Simulation summary

r2SCAN predicts that omega-phase Ti (-0.5% biaxial strain in the (0001) plane) (remark: without LO-TO splitting) has a top optical phonon of 236 cm⁻¹. r2SCAN gives NaLi3H8N4 in C2 (remark: without LO-TO splitting) a top optical phonon of 3492 cm⁻¹.